With r2SCAN+rVV10, we obtain for C10H12Cl4CoN2 (P-1) an average atomic basin volume of nitrogen from Bader analysis of 13.2 Å3, an average atomic basin volume of hydrogen from Bader analysis of 5.4 Å3, an average atomic basin volume of cobalt from Bader analysis of 12.7 Å3, an average atomic basin volume of carbon from Bader analysis of 10.9 Å3 and an average atomic basin volume of chlorine from Bader analysis of 33.3 Å3.

With r²SCAN, we obtain for SnCu$_3$Sr$_2$Ge$_4$ (P$\bar{4}$m2) an average atomic basin volume of strontium from Bader analysis of 18.4 Å3, an average atomic basin volume of copper from Bader analysis of 16.4 Å3, an average atomic basin volume of tin from Bader analysis of 23.6 Å3 and an average atomic basin volume of germanium from Bader analysis of 22.5 Å3.